First-principles data

K4Pt2SeS3 (#5) was studied in r2SCAN+SOC, where its formation energy referenced to the Immm phases of K2PtSe2 and K2PtS2 equals 4.681 meV/atom.